Computed values

Crystal	Symmetry	Functional	Result
HfN	P-6m2, #187	DFT (r2SCAN)	unit cell volume (Z = 1) 23.94 Å³
WO$_{2}$	Fm-3m, #225	WC	unit cell volume (Z = 4) 117.1 Å³
Hf$_{15}$Ru	Pm-3m, #221	DFT (PBEsol)	unit cell volume (16 atoms) 331.9 Å³
Zn$_{2}$SiGeSe$_{6}$	R3, #146	rVV10	unit cell volume (hexagonal axes, 30 atoms) 692.7 Å³; volume per atom 23.09 Å³
Sn3S2Se2Te2	P3m1	rVV10	unit cell volume (9 atoms) 250.6 Å³
Cd$_{2}$CuGeO$_{4}$	Cm, #8	DFT (r2SCAN)	unit cell volume 224.2 Å³; number of formula units Z 2
VNCl	Cmmm, #65	PET-OMat-S (machine-learned potential)	unit cell volume (12 atoms) 165.1 Å³; volume per atom 13.76 Å³
Ta$_{6}$V$_{13}$WS$_{38}$	P-3, #147	DFT (r2SCAN)	unit cell volume 1109 Å³; number of atoms in the cell 58